First-principles data

- SrPd3Ge2 (Imma, no. 74): DFT-r2SCAN avg. Im ε_inter for λ from 800 to 2500 nm 30
- La3Pt2Cu2Ge4 (Immm): DFT-r2SCAN avg. Im ε_inter for λ from 800 to 2500 nm 29
- Y3Pd4Sn4 (Immm): DFT-r2SCAN avg. Im ε_inter for λ from 800 to 2500 nm 23
- Y2ScRhAl3Ge2 (Amm2): DFT-r2SCAN avg. Im ε_inter for λ from 800 to 2500 nm 15
- SrPd2Au10 (Fmmm, no. 69): DFT-r2SCAN avg. Im ε_inter for λ from 800 to 2500 nm 34
- MgTiB4 (P6/mmm, no. 191): DFT-r2SCAN avg. Im ε_inter for λ from 800 to 2500 nm 17
- Sc2GaSn (P21/m, no. 11): DFT-r2SCAN avg. Im ε_inter for λ from 800 to 2500 nm 22
- NaLi2In6 (Immm, no. 71): DFT-r2SCAN avg. Im ε_inter for λ from 800 to 2500 nm 22
- La6ZnGa5 (Immm, no. 71): DFT-r2SCAN avg. Im ε_inter for λ from 800 to 2500 nm 35
- SrAu3Ge (I4mm): DFT-r2SCAN avg. Im ε_inter for λ from 800 to 2500 nm 27
- YZn2Ge2 (Cmcm): DFT-r2SCAN avg. Im ε_inter for λ from 800 to 2500 nm 34
- Y2Au3Ga6 (P-62m, no. 189): DFT-r2SCAN avg. Im ε_inter for λ from 800 to 2500 nm 37
- La4Pt3Cu (Pmm2): DFT-r2SCAN avg. Im ε_inter for λ from 800 to 2500 nm 22
- Y3HfAl8 (P3m1): DFT-r2SCAN avg. Im ε_inter for λ from 800 to 2500 nm 37
- Hf2Ga (P63/mmc): DFT-r2SCAN avg. Im ε_inter for λ from 800 to 2500 nm 22
- Ta3RuN (Cmcm, no. 63): DFT-r2SCAN avg. Im ε_inter for λ from 800 to 2500 nm 42
- ScNbAl2 (P4/mmm, no. 123): DFT-r2SCAN avg. Im ε_inter for λ from 800 to 2500 nm 28
- GdRh2Si2 (I4/mmm, no. 139): DFT-r2SCAN avg. Im ε_inter for λ from 800 to 2500 nm 41
- Hf2ZrAl2 (P4/mbm, no. 127): DFT-r2SCAN avg. Im ε_inter for λ from 800 to 2500 nm 24
- Rh5Ge7 (I4mm, no. 107): DFT-r2SCAN avg. Im ε_inter for λ from 800 to 2500 nm 30
- Ag6AuSn (P-6m2, no. 187): DFT-r2SCAN avg. Im ε_inter for λ from 800 to 2500 nm 68
- HfRhPdZn (I-4m2): DFT-r2SCAN avg. Im ε_inter for λ from 800 to 2500 nm 23
- NbNi2Te2Se (P21/m, no. 11): r2SCAN+rVV10 avg. Im ε_inter for λ from 800 to 2500 nm 14
- Ag6GaSn (P4/mmm): DFT-r2SCAN avg. Im ε_inter for λ from 800 to 2500 nm 30
- Nb2BAs (P63/mmc, no. 194): DFT-r2SCAN avg. Im ε_inter for λ from 800 to 2500 nm 37
- ordered CaIn0.5Ga1.5Al2 (P-4m2, no. 115): DFT-r2SCAN avg. Im ε_inter for λ from 800 to 2500 nm 23
- ordered Ta1.5Nb1.5Sn (Pmm2, no. 25): DFT-r2SCAN avg. Im ε_inter for λ from 800 to 2500 nm 39
- Pd3Cu4Au (P4/mmm, no. 123): DFT-r2SCAN avg. Im ε_inter for λ from 800 to 2500 nm 33
- ScPtGaSi (C2/m, no. 12): DFT-r2SCAN avg. Im ε_inter for λ from 800 to 2500 nm 24
- Ca3Ru2Ge4 (C2/m, no. 12): DFT-r2SCAN avg. Im ε_inter for λ from 800 to 2500 nm 28
- BaAgGa2Al (I-4m2, no. 119): DFT-r2SCAN avg. Im ε_inter for λ from 800 to 2500 nm 24
- LaAgAl3 (I-4m2): DFT-r2SCAN avg. Im ε_inter for λ from 800 to 2500 nm 26